Calculated properties

orthorhombic LaIr2Sn4 (Pnma)
functional: r²SCAN
states at Fermi level with spin-orbit coupling: 0.25 per eV per atom